First-principles data

Ge on Si's site next to P on Si's site in β-Si3N4 (space group P63/m) was studied in DFT-HSE06 (remark: Ge_Si–P_Si(-3) has rearranged away from the named sites; some electrons of Ge_Si–P_Si(-3) may be the host's own; Ge_Si–P_Si(-5) has rearranged away from the named sites; some electrons of Ge_Si–P_Si(-5) may be the host's own; Ge_Si–P_Si(-5) may not be converged), where its (3−/5−) thermodynamic transition level above the valence band edge equals 5.58 eV and its (3−/5−) thermodynamic transition level below the conduction band edge equals 0.20 eV.
Within OFR2, V4Fe3W (space group Im-3m) is found to have an atomic volume of 12.4 A^3/atom.